Calculated properties

Calculations on ThCo₂Si₂ (I4/mmm) with r²SCAN yield a formation energy of -0.74 eV per atom.

With r²SCAN, we obtain for Li₃Mg₂Hf₂B₂ (P6̄m2) a formation energy of -0.34 eV per atom.